{"compound": "ordered InP₀.₇₅Sb₀.₂₅", "space_group": "#38", "system": "(100) plane strained biaxially by +0.75%", "method": "GGA-PBEsol", "frequency of the lowest Γ-point optical mode (negative values denote imaginary frequencies) [cm^-1]": 33.98}
{"compound": "Bi₆TiO₈(PO₄)₂", "space_group": "#5", "system": "p-type carriers", "method": "HSE06 + SOC", "maximum power factor divided by relaxation time at room temperature [×10¹⁰ W/(m K² s)]": 12, "maximum power factor divided by relaxation time at 600 K [×10¹⁰ W/(m K² s)]": 18, "maximum power factor divided by relaxation time at 900 K [×10¹⁰ W/(m K² s)]": 21}
{"compound": "Sr₃Pt₄Ga₇", "space_group": "#2", "system": "Vac(Ga)⁰ defect (5-fold site), 28 atoms/cell", "method": "r2SCAN+SOC", "electronic DOS in a window of about ±0.4 eV centered on the Fermi energy [states/eV per atom]": 0.403}
{"compound": "CaGa₂As₂O₇", "space_group": "#155", "system": "conduction electrons", "method": "r2SCAN + SOC", "Seebeck coefficient (1e+18 cm⁻³ doping, 900 K) [μV K⁻¹]": -743, "Seebeck coefficient (1e+19 cm⁻³ doping, 900 K) [μV K⁻¹]": -544, "Seebeck coefficient (1e+20 cm⁻³ doping, 900 K) [μV K⁻¹]": -346, "Seebeck coefficient (1e+21 cm⁻³ doping, 900 K) [μV K⁻¹]": -145}
{"compound": "BaMg₂Sn₂", "space_group": "#129", "method": "r²SCAN", "barium 5d density of states at the Fermi energy per eV per barium atom": 0.16, "tin 5s density of states at the Fermi energy per eV per tin atom": 0.020, "tin 5p density of states at the Fermi energy per eV per tin atom": 0.28}
{"compound": "Fe₅Sn", "space_group": "#65", "method": "r2SCAN+rVV10", "density ρ [g cm⁻³]": 8.39, "energy above the convex hull of competing phases [meV atom⁻¹]": 80, "atomization energy per atom [eV/atom]": 4.60, "density of states at the Fermi level [per eV per atom]": 0.55}
{"compound": "Ti3Ta2NbW3Al3", "space_group": "Imm2", "method": "HSE", "G_H [GPa]": 79.43, "Young's modulus (Voigt–Reuss–Hill average) [GPa]": 209.5, "largest normal-mode wavenumber at the simulation cell's Brillouin-zone center [cm^-1]": 350.8, "ΔE_mix vs. F4̄3m TiNbWAl and F4̄3m TiTaWAl [meV atom⁻¹]": -0.258, "VRH Poisson's ratio": 0.319, "longitudinal acoustic velocity (polycrystalline average) [km s⁻¹]": 5.346}
{"compound": "Na₃ScCl₆", "space_group": "#148", "method": "PET-OMAD-S+D3(BJ) (machine-learned potential)", "G_H [GPa]": 11.32, "Young's modulus (Voigt–Reuss–Hill average) [GPa]": 29.76, "second-order elastic constant C11 [GPa]": 38.90, "second-order elastic constant C12 [GPa]": 18.43, "second-order elastic constant C13 [GPa]": 21.44, "second-order elastic constant C33 [GPa]": 41.17}
{"compound": "Rb₂YIO₆", "space_group": "#166", "method": "r²SCAN", "in-plane (ab) hole effective mass [mₑ]": 4.5}
{"compound": "LiSr2B5O10", "space_group": "P21/m", "method": "r²SCAN", "cell volume per atom [A^3/atom]": 10.7}
{"compound": "X2-Lu₂SiO₅", "method": "r²SCAN", "remark": "without LO-TO splitting", "top zone-centre optical mode [cm^-1]": 1005}
{"compound": "Y₂HfCu₆", "space_group": "#191", "method": "HSE", "remark": "doubtful: it includes the strain energy of another functional's geometry", "heat of formation [eV/atom]": -0.12}
{"compound": "Sc4ZrN4", "space_group": "R-3m", "system": "spin-orbit: if heavy", "method": "isotropic Eliashberg theory in r2SCAN", "r2SCAN-based isotropic Migdal–Eliashberg critical temperature corrected for spin-orbit interaction where applicable [K]": 1.2}
{"compound": "Ca₃Au₃Si", "space_group": "#12", "method": "r²SCAN", "V_zz(Si) [×10²¹ V/m²]": 2.49}
{"compound": "α-Co₂Si (100)/hexagonal YCuO₂ (101̄0) Schottky contact", "method": "r2SCAN+rVV10 with HSE06 band edges", "remark": "this method failed a lab check: a barrier's change between two metals on one substrate", "electron barrier height [eV]": 2.14, "hole barrier height [eV]": 1.79}
{"compound": "Sc2Ti2Ge2N", "space_group": "I4/mmm", "method": "r²SCAN", "modulus of rigidity [GPa]": 68.2, "E [GPa]": 173, "Poisson's ratio σ": 0.27, "density ρ [g cm⁻³]": 4.98, "bulk modulus [GPa]": 124, "universal elastic anisotropy index": 0.22}
{"compound": "LiInTeS", "space_group": "Cc", "method": "HSE", "calculated E_g^dir [eV]": 2.40, "bandgap calculated with spin–orbit coupling (SOC) [eV]": 2.30, "calculated smallest same-k valence-to-conduction gap with SOC [eV]": 2.30}
{"compound": "Ni₂AgIn", "space_group": "#123", "method": "SevenNet-l3i5 (machine-learned potential)", "compression modulus [GPa]": 123}
{"compound": "(010)-oriented ScIn₁₅Sb₁₆ surface", "space_group": "#8", "method": "r2SCAN+rVV10", "surface energy σ [J/m²]": 0.50}
{"compound": "BaAgAuSiTe₄", "space_group": "#5", "method": "HSE06 + SOC", "intrinsic conductivity per relaxation time σ/τ at room temperature along the least conductive axis [×10¹⁸ per Ω m s]": 0.00019, "intrinsic conductivity per relaxation time σ/τ at 600 K along the least conductive axis [×10¹⁸ per Ω m s]": 0.037, "intrinsic conductivity per relaxation time σ/τ at 900 K along the least conductive axis [×10¹⁸ per Ω m s]": 0.27}
{"compound": "AgZrCl₅", "space_group": "#15", "method": "r2SCAN+rVV10", "effective electron mass in the c direction [mₑ]": 0.86, "conduction-band effective mass along b [mₑ]": 1.0, "electron effective mass perpendicular to the bc plane [mₑ]": 20}
{"compound": "Zn₂TiO₄", "space_group": "#12", "system": "cell parameters taken from Zn₂HfO₄", "measured": "unstrained Zn2TiO4 (cubic inverse spinel, Fd-3m): optical gap 3.44 eV (direct Tauc plot, phase assigned within multiphase powder, diffuse reflectance Tauc plot)", "method": "HSE", "calculated bandgap energy [eV]": 3.82}
{"compound": "AgAu₃Ga", "space_group": "#11", "method": "r²SCAN", "colour parameter L*": 89, "a*": -1, "color parameter b*": 8, "colour coordinate C* (CIELAB)": 8}
{"compound": "C₆H₂CaO₄S", "space_group": "#57", "method": "r2SCAN+rVV10", "modulus of rigidity [GPa]": 15.0, "E [GPa]": 41.1, "Poisson's ratio σ": 0.37, "density ρ [g cm⁻³]": 2.12, "bulk modulus [GPa]": 45.3, "universal elastic anisotropy index": 2.3}
{"compound": "Mg₅HgBr₁₂", "space_group": "#12", "method": "r2SCAN+rVV10", "Mg–Br nearest-neighbor distance [Å]": 2.67, "Hg–Br nearest-neighbor distance [Å]": 2.81}
{"compound": "BaBiF₇", "space_group": "#205", "method": "r²SCAN", "rms vibrational amplitude of barium along a single axis at T = 298 K [Å]": 0.108, "rms vibrational amplitude of bismuth along a single axis at T = 298 K [Å]": 0.088, "rms vibrational amplitude of fluorine along a single axis at T = 298 K [Å]": 0.131}
{"compound": "InAl2B3N6", "space_group": "Cm", "system": "neutral B interstitial, 36-atom cell", "method": "MGGAC", "net spin magnetic moment per cell [Bohr magnetons]": 0.992, "highest spin moment of any atom [Bohr magnetons]": 0.269}
{"compound": "Cs₂RbMn₂F₇", "space_group": "#139", "method": "r2SCAN+U", "maximum phonon wavenumber [cm^-1]": 464, "frequency of the uppermost LO branch as q → 0 [cm^-1]": 452, "⟨ω_ph⟩ [cm^-1]": 181, "Debye characteristic temperature from the first moment of the phonon spectrum [K]": 348, "widest gap in the phonon density of states [cm^-1]": 0, "phonon zero-point energy E_ZP [meV atom⁻¹]": 33.7}
{"compound": "WSi₂N₄/SnSe₂ heterobilayer", "method": "HSE06 with r2SCAN's spin-orbit shift", "remark": "unreliable, as it has next to no gap", "calculated band gap of SnSe₂ [eV]": 1.452, "calculated band gap of WSi₂N₄ [eV]": 2.730}
{"compound": "Ho₆CoBi₂", "space_group": "#189", "method": "r2SCAN+rVV10", "electronic DOS at the Fermi energy [per eV per atom]": 0.54}
{"compound": "Mg2MnAu9", "space_group": "P4/mmm", "method": "PBEsol+DMFT", "largest local d moment surviving at long times in the paramagnet [Bohr magnetons]": 3.970, "max. instantaneous d moment [Bohr magnetons]": 4.033}
{"compound": "SrSnZr2O6", "space_group": "R3", "system": "at 8 GPa", "method": "r²SCAN", "calculated lowest direct band-gap energy E_dir [eV]": 3.250}